| Crystal | Space group | Theory | Result |
|---|---|---|---|
| CsBe4(BO3)3 | Pnma | r²SCAN | vibrational entropy at 50 K 17 J/(mol K); vibrational entropy at 100 K 53 J/(mol K); vibrational entropy at 200 K 131 J/(mol K); vibrational entropy at 298 K 207 J/(mol K); vibrational entropy at 600 K 410 J/(mol K); vibrational entropy at 1000 K 598 J/(mol K) |
| Ta4Mo | I4/m | r²SCAN | energy above the convex hull 0.0 meV/atom; cohesive energy 7.59 eV per atom; DOS(E_F) 1.02 per eV per atom; γ_band 12.05 mJ/(mol K²); theoretical density 15.53 g/cm3; spin-orbit-corrected formation energy per atom -0.106 eV per atom |